* Ti2MnRh (Fm-3m), double counting: fixed, bands: pbesol, kelvin: 600: PBEsol+DMFT at 600 K with a fixed double counting magnetic ions' share of the states at the poorer edge of the gap by DMFT, taken as 0 if there is no gap or a wide band sets it 0.00 %, mean lasting moment of the Mn atoms by DMFT 0.10 μB
* Ti3Zn2O (P4132): r²SCAN+DMFT at 600 K with a fixed double counting magnetic ions' share of the states at the poorer edge of the gap by DMFT, taken as 0 if there is no gap or a wide band sets it 0.00 %
* Co2MnSi (P4/mmm), double counting: fixed, bands: r2scan, kelvin: 600: r²SCAN+DMFT at 600 K with a fixed double counting magnetic ions' share of the states at the poorer edge of the gap by DMFT, taken as 0 if there is no gap or a wide band sets it 0.00 %, mean lasting moment of the Mn atoms by DMFT 3.20 μB